First-principles data

EuAl2Se4 (Cccm), 151Eu Mössbauer spectrum by r2SCAN+rVV10 → isomer shift (IS) at the Eu site relative to EuF3 -14.0 mm/s, Mössbauer quadrupole coupling of europium 7.47 mm/s, electric field gradient Vzz at Eu 5.94 ×10²¹ V/m², Eu-site field-gradient asymmetry parameter 0.49